DFT results

r²SCAN shifted to the HSE06 gap predicts that PrNdNb<sub>2</sub>O<sub>8</sub> (I-4) (remark: 4f levels left out) has an E<sub>onset</sub> (direct absorption, α = 1/μm) of 5.76 eV, a calculated absorption edge offset above E<sub>g</sub> of 0.09 eV, an E<sub>onset</sub> (direct absorption, α = 10/μm) of 5.94 eV, an α<sub>dir</sub>(589 nm) of 0.00 per μm and an ideal PCE at 0.5 μm absorber thickness (direct transitions only) of 0.0 %.
r²SCAN+rVV10 shifted to the HSE06 gap predicts that CsTlCl<sub>2</sub> (R-3m) has an E<sub>onset</sub> (direct absorption, α = 1/μm) of 4.82 eV, a calculated absorption edge offset above E<sub>g</sub> of 0.40 eV, an E<sub>onset</sub> (direct absorption, α = 10/μm) of 5.26 eV, an α<sub>dir</sub>(589 nm) of 0.00 per μm and an ideal PCE at 0.5 μm absorber thickness (direct transitions only) of 0.0 %.